Simulation summary

Compound, Space group, Functional, Remark, Result
rubidium nickel oxide (RbNi4O6), "R-3m, No. 166", r2SCAN+rVV10, -, conventional cell volume (hexagonal axes) 465.3 Å³; number of formula units Z 3
Y-Co-In compound Y12Co5In, "Immm, No. 71", DFT (r2SCAN), -, conventional cell volume (Z = 2) 897.1 Å³; volume per atom 24.92 Å³
Sn2SiGeO8, "Pmma, No. 51", SevenNet-0 (machine-learned potential), -, conventional cell volume 256.5 Å³; number of formula units Z 2
SnCl4 (tin tetrachloride), "P2/c, No. 13", PBE+D3(BJ), -, conventional cell volume (Z = 2) 272.1 Å³
magnesium boride (Mg7B), "P-3m1, No. 164", DFT (r2SCAN), -, conventional cell volume 639.7 Å³; number of formula units Z 4
rhombohedral Sb2Se3, R-3m, r2SCAN+D4, -, conventional cell volume (hexagonal axes) 410.7 Å³; number of formula units Z 3
barium lanthanum nickel oxide (BaLaNiO4), "I4mm, No. 107", MACE-MPA-0 (machine-learned potential), -, conventional cell volume 201.3 Å³; number of atoms in the cell 14; volume per atom 14.38 Å³
Hg3O2Cl, P-1, r2SCAN+D4, -, conventional cell volume (12 atoms) 256.3 Å³
CsSrF3 (cesium strontium fluoride), "R-3c, No. 167", DFT (PBEsol), doubtful, conventional cell volume (hexagonal axes) 628.8 Å³; number of atoms in the cell 30
akimotoite (MgSiO3), R-3, DFT (LDA), -, conventional cell volume (hexagonal axes) 258.5 Å³; number of atoms in the cell 30
niobium tantalum silicide (NbTa3Si2), "Fmm2, No. 42", r2SCAN+SOC, -, conventional cell volume (24 atoms) 385.7 Å³
NbCdI4, C2/m, rVV10, -, conventional cell volume (12 atoms) 416.5 Å³
Sr-In compound SrIn8, "I4/mmm, No. 139", DFT (r2SCAN), -, conventional cell volume (18 atoms) 493.6 Å³
AgBC4N4 (silver tetracyanoborate), "P-43m, No. 215", DFT (PBEsol), -, conventional cell volume (Z = 1) 184.2 Å³
SbAs3O6, "P2_1, No. 4", r2SCAN+rVV10, -, conventional cell volume (Z = 2) 314.0 Å³
rubidium titanium oxide (Rb4TiO4), "C2/c, No. 15", DFT (r2SCAN), -, conventional cell volume 783.4 Å³; number of formula units Z 4